Calculated properties

Within r2SCAN+DMFT at 600 K with a fixed double counting, CoNiSi4 [P4/mmm] is found to have a relative DMFT spectral weight of the magnetic ions at the poorer gap edge (taken as 0 for no gap or a gap set by a wide band) of 0.00 % and an electronic heat capacity coefficient by DMFT of 2.406 mJ/(mol K²).
full-Heusler AlCo2Cr was studied in r2SCAN+DMFT at 600 K with a fixed double counting, where its relative DMFT spectral weight of the magnetic ions at the poorer gap edge (taken as 0 for no gap or a gap set by a wide band) equals 0.00 % and its electronic heat capacity coefficient by DMFT equals 87.6 mJ/(mol K²).